[r2SCAN+rVV10] cubic LaSe(100) grown on cubic CsPbBr₃(100): shortest distance across = 2.99 Å
[r2SCAN+rVV10] hexagonal PtSb(101̄0) grown on hexagonal WS₂(0001): shortest distance across = 3.33 Å, interface dipole = -0.04 eV
[r2SCAN+rVV10] tetragonal TiH₂(112) grown on TiO₂(100) (P4₂/mnm): shortest distance across = 1.91 Å, interface dipole = -2.20 eV
[r2SCAN+rVV10] F-43m SiC(100) on Fd-3m Si(100), fit 2: shortest distance across = 1.84 Å
[r2SCAN+rVV10] hexagonal Ti(101̄0) grown on tetragonal ZnSb₂O₆(101): shortest distance across = 1.84 Å, interface dipole = -1.54 eV
[r2SCAN+rVV10] cubic ZrRh₃(111) grown on orthorhombic Si₂N₂O(100): shortest distance across = 2.10 Å
[r2SCAN+rVV10] tetragonal IrO₂(100) grown on tetragonal CdZnTe₂(112) [zincblende (110)], coincidence cell 3: shortest distance across = 1.94 Å, interface dipole = 1.15 eV
[r2SCAN+rVV10] P42/mnm MoO2(100) on R-3c InBO3(10-11): shortest distance across = 2.06 Å, interface dipole = 0.911 eV
[r2SCAN+rVV10] Im-3m W(110) on P212121 Ag2GeO3(011): shortest distance across = 1.98 Å, interface dipole = -0.11 eV
[r2SCAN+rVV10] orthorhombic Mo₂C(101) grown on monoclinic Y₂SiO₅(101̄): shortest distance across = 2.03 Å, interface dipole = 0.62 eV
[r2SCAN+rVV10] R3m NiS(11-20) on Pbam PbZrO3(011): shortest distance across = 1.92 Å, interface dipole = 0.594 eV
[r2SCAN+rVV10] tetragonal Ta₂Se(001) grown on tetragonal CaWO₄(001): shortest distance across = 3.11 Å, interface dipole = -0.08 eV